Computed values

compound & symmetry & functional & result \\
\hline
Sn$_4$BiSbTe$_2$ & P2/m, monoclinic & r2SCAN+rVV10 & abs(C$_Q$) for Sb 41.1 MHz; highest NQR transition frequency for Sb 11.9 MHz \\
LuBiO$_4$ & P2/c, monoclinic & r2SCAN & abs(C$_Q$) for Bi 226 MHz; highest NQR transition frequency for Bi 37.7 MHz \\
Na$_3$Sc$_2$V$_3$O$_{12}$ & Ia$\bar{3}$d, cubic & r2SCAN & abs(C$_Q$) for Sc 7.95 MHz; highest NQR transition frequency for Sc 1.70 MHz; principal component of the electric field gradient at the vanadium site -3.49 ×10²¹ V/m²; EFG asymmetry (V) 0.00; abs(C$_Q$) for V 4.39 MHz; highest NQR transition frequency for V 0.940 MHz \\
BaAg$_6$Zn$_2$ & P4/mmm, tetragonal & r2SCAN & abs(C$_Q$) for Zn 6.15 MHz; highest NQR transition frequency for Zn 1.85 MHz \\
La$_2$MnCo$_2$ & Immm, orthorhombic & r2SCAN & abs(C$_Q$) for Mn 61.6 MHz; highest NQR transition frequency for Mn 18.2 MHz; principal component of the electric field gradient at the cobalt site 3.06 ×10²¹ V/m²; EFG asymmetry (Co) 0.69; abs(C$_Q$) for Co 31.1 MHz; highest NQR transition frequency for Co 6.33 MHz \\
ordered V$_2$Ga$_{2.5}$Al$_{0.5}$ & P4/m, tetragonal & r2SCAN & abs(C$_Q$) for Al 7.11 MHz; highest NQR transition frequency for Al 2.13 MHz \\
NbVMoRu & P4mm, tetragonal & r2SCAN & abs(C$_Q$) for V 0.968 MHz; highest NQR transition frequency for V 0.207 MHz; principal component of the electric field gradient at the molybdenum site 6.08 ×10²¹ V/m²; EFG asymmetry (Mo) 0.00; abs(C$_Q$) for Mo 3.23 MHz; highest NQR transition frequency for Mo 0.970 MHz \\
BaInAl & Pnma & r2SCAN & abs(C$_Q$) for In 26.9 MHz; highest NQR transition frequency for In 4.41 MHz; principal component of the electric field gradient at the aluminum site -0.43 ×10²¹ V/m²; EFG asymmetry (Al) 0.26; abs(C$_Q$) for Al 1.54 MHz; highest NQR transition frequency for Al 0.455 MHz \\
NaScIn$_2$F$_6$ & R3m, rhombohedral & r2SCAN & abs(C$_Q$) for Sc 2.84 MHz; highest NQR transition frequency for Sc 0.609 MHz \\
CsCoIO$_6$ & P312, trigonal & r2SCAN & abs(C$_Q$) for Co 139 MHz; highest NQR transition frequency for Co 29.5 MHz; principal component of the electric field gradient at the iodine site 5.20 ×10²¹ V/m²; EFG asymmetry (I) 0.39; abs(C$_Q$) for I 86.6 MHz; highest NQR transition frequency for I 25.2 MHz \\
LaMg$_2$PtIn & I4mm, tetragonal & r2SCAN & abs(C$_Q$) for Mg 3.94 MHz; highest NQR transition frequency for Mg 1.11 MHz; principal component of the electric field gradient at the indium site -10.2 ×10²¹ V/m²; EFG asymmetry (In) 0.00; abs(C$_Q$) for In 190 MHz; highest NQR transition frequency for In 31.7 MHz \\
CuCrHfS4 & P2/m & r2SCAN & abs(C$_Q$) for Hf 298 MHz; highest NQR transition frequency for Hf 63.8 MHz \\
CsAu(NH$_3$) & C2/c, monoclinic & r2SCAN & abs(C$_Q$) for N 3.72 MHz; highest NQR transition frequency for N 2.86 MHz \\
ordered Sr$_{0.75}$Ca$_{0.25}$I$_2$ & R$\bar{3}$m, rhombohedral & r2SCAN+rVV10 & abs(C$_Q$) for Ca 0.255 MHz; highest NQR transition frequency for Ca 0.055 MHz \\
ordered Ta$_{0.5}$Nb$_{0.5}$Zn & P4/mmm, tetragonal & r2SCAN & abs(C$_Q$) for Nb 55.0 MHz; highest NQR transition frequency for Nb 9.16 MHz; principal component of the electric field gradient at the zinc site -5.08 ×10²¹ V/m²; EFG asymmetry (Zn) 0.00; abs(C$_Q$) for Zn 15.0 MHz; highest NQR transition frequency for Zn 4.50 MHz \\
Ti$_2$FeNiBi$_2$ & I$\bar{4}$2d, tetragonal & r2SCAN & abs(C$_Q$) for Bi 74.0 MHz; highest NQR transition frequency for Bi 11.6 MHz \\